Q: What does r²SCAN give for Si<sub>2</sub>GeSn (space group #156)?
A: The volume of the conventional unit cell is 193.4 Å³ and the number of formula units Z is 2.

Task: estimate the r²SCAN result for SrSnS<sub>3</sub> (space group #62).
Answer: cell volume V (Z = 4) 459.6 Å³

Task: estimate the r²SCAN result for Sc<sub>6</sub>IrSn<sub>2</sub> (space group #189).
Answer: conventional cell volume (Z = 1) 203.2 Å³ and volume per atom 22.58 Å³

Q: What does r²SCAN give for Rb<sub>4</sub>PaNp<sub>3</sub>O<sub>12</sub> (space group #12)?
A: The unit cell volume is 656.0 Å³ and the number of atoms in the cell is 40.

Q: What does DFT-LDA give for SbBP<sub>2</sub> (space group #156)?
A: The cell volume is 68.51 Å³ and the number of formula units Z is 1.

Task: estimate the DFT-LDA result for 1T-ZrSe2 (space group P-3m1).
Answer: cell volume V (3 atoms) 70.09 Å³

Task: estimate the PBE+D3(BJ) result for WMoS2Se2 (space group P3m1).
Answer: volume of the conventional unit cell (6 atoms) 110.9 Å³ and volume per atom 18.49 Å³

Task: estimate the PET-MAD-S 1.6 (machine-learned potential) result for Cd<sub>3</sub>BiAs (space group #67) (remark: doubtful: it relaxed to a cell whose proportions differ from the given one's by over 8%).
Answer: volume of the conventional unit cell (Z = 4) 575.1 Å³

Q: What does r²SCAN give for AuCu3-type ScIn<sub>3</sub>?
A: The cell volume V is 90.63 Å³ and the number of formula units Z is 1.

Q: What does HSE give for Ba<sub>3</sub>Cd<sub>2</sub>Sb<sub>4</sub> (space group #12)?
A: The conventional cell volume (18 atoms) is 635.4 Å³.

Q: What does GGA-PBEsol give for AlInO3 (space group P63/mmc)?
A: The volume of the unit cell (10 atoms) is 109.5 Å³.

Q: What does GGA-PBEsol give for ZrScFe<sub>7</sub> (space group #8)?
A: The unit-cell volume is 234.8 Å³ and the number of atoms in the cell is 18.

Q: What does r²SCAN give for BaCaPt (space group #129)?
A: The conventional cell volume (6 atoms) is 188.4 Å³ and the volume per atom is 31.41 Å³.

Task: estimate the MACE-MPA-0 (machine-learned potential) result for Mn2SeTe (space group P3m1) (remark: not the ground state).
Answer: volume of the conventional unit cell 118.6 Å³ and number of formula units Z 1

Task: estimate the AM05 result for HfTiGe<sub>4</sub> (space group #38).
Answer: unit cell volume 200.5 Å³ and number of formula units Z 2

Q: What does r²SCAN give for Mn3Fe3BAs2 (space group P-62m)?
A: The volume of the conventional unit cell (Z = 1) is 107.2 Å³.